Calculated properties

With r2SCAN, we obtain for CoAgSnGe2 in I4/mmm (remark: the magnetic order is undecided) a magnetic moment of 0.00 μB/formula unit.
Calculations on chalcopyrite AgFeSe2 in I-42d with HSE06 yield a magnetic moment of 0.00 μB/formula unit.
With r2SCAN, we obtain for Ti6MoAl in R-3m a magnetic moment of 0.00 μB/formula unit.
Calculations on BiInCr2O6 in R3 with r2SCAN (remark: another spin order may be lower) yield a magnetic moment of 6.0 μB/formula unit.
With r2SCAN+rVV10, we obtain for Sr3LaBi3 in C2 a magnetic moment of 0.00 μB/formula unit.
With PBEsol, we obtain for BaCo2Sn2 in I4/mmm (remark: another spin order may be lower) a magnetic moment of 0.79 μB/formula unit.
With r2SCAN, we obtain for Sr2UNiO6 in Fm-3m (remark: another spin order may be lower) a magnetic moment of 2.0 μB/formula unit.
With r2SCAN, we obtain for Re2Si3 in I4/mmm a magnetic moment of 0.00 μB/formula unit.
With r2SCAN, we obtain for TiMnCu4In2 in P4/mmm a magnetic moment of 4.33 μB/formula unit.
With r2SCAN, we obtain for NbPt in Pmma a magnetic moment of 0.00 μB/formula unit.
With r2SCAN+U, we obtain for LaTiF6 in Immm a magnetic moment of 1.00 μB/formula unit.
Calculations on Be2GaGeSiN5 in Cmc21 with r2SCAN yield a magnetic moment of 0.00 μB/formula unit.
With r2SCAN, we obtain for wurtzite InN in P63mc a magnetic moment of 0.00 μB/formula unit.
With r2SCAN, we obtain for Ca2ZrO4 in Pbam a magnetic moment of 0.00 μB/formula unit.
Calculations on Mg2In4Se3S5 in Cm with r2SCAN+rVV10 yield a magnetic moment of 0.00 μB/formula unit.
Calculations on CaTi2Cu3 in P4/mmm with PBEsol (remark: another spin order may be lower) yield a magnetic moment of 1.24 μB/formula unit.
Calculations on CaW2O6 in Pnma with r2SCANh (remark: the magnetic order is undecided) yield a magnetic moment of 1.06 μB/formula unit.
Calculations on LiPd2Bi in Fm-3m with r2SCAN yield a magnetic moment of 0.00 μB/formula unit.
Calculations on MnZn2As2 in R-3m with r2SCAN yield a magnetic moment of 0.00 μB/formula unit.
With HSE06, we obtain for WTiCo8Al2 in P3m1 (remark: another spin order may be lower) a magnetic moment of 14.13 μB/formula unit.
Calculations on LiVF3 in R32 with r2SCAN yield a magnetic moment of 0.00 μB/formula unit.
Calculations on KPt2 in Fd-3m with PBE yield a magnetic moment of 0.00 μB/formula unit.
With PBEsol, we obtain for dinickel germanide in P-62m a magnetic moment of 0.00 μB/formula unit.
Calculations on Fe2AlO4 in Imma with r2SCAN+U yield a magnetic moment of 0.00 μB/formula unit.